DFT results

compound, space group, functional, remark, result
Mg3Pd2AuIn3, P-62m, DFT-r2SCAN, -, unit cell volume 167.9 Å³; number of atoms in the cell 9
CSi4, C2/m, DFT (LDA), -, volume of the conventional unit cell 305.9 Å³; number of atoms in the cell 20; volume per atom 15.30 Å³
Ca5Cu6O12, P2/c, DFT-r2SCAN, -, unit cell volume (Z = 2) 560.7 Å³; volume per atom 12.19 Å³
GaGe2P, R3m, DFT-HSE06, -, volume of the conventional unit cell (hexagonal axes) 260.4 Å³; number of formula units Z 3; volume per atom 21.70 Å³
C15 UMn2, -, DFT-PBEsol, doubtful, unit cell volume 330.3 Å³; number of formula units Z 8; volume per atom 13.76 Å³
Cu2ZnO4, I41/a, DFT-r2SCAN, -, cell volume V (28 atoms) 270.2 Å³; volume per atom 9.650 Å³
Cd3Zn2S3Se2, R3m, DFT-r2SCAN, -, "cell volume V (hexagonal axes, 30 atoms) 728.5 Å³"
Ag2MgSnS4, I-4, DFT-r2SCAN, -, unit cell volume (Z = 2) 382.4 Å³
MgCdSn2O6, R3, PET-OMAD-S (machine-learned potential), -, volume of the unit cell (hexagonal axes) 363.4 Å³; number of formula units Z 3
Nb4TaC2N3, P-6m2, DFT-PBEsol, -, unit-cell volume (Z = 1) 109.0 Å³
rutile (TiO2), -, DFT-r2SCAN, -, volume of the unit cell (Z = 2) 62.71 Å³
RhIr2Al4, R-3m, r2SCAN+SOC, -, volume of the unit cell (hexagonal axes) 309.6 Å³; number of formula units Z 3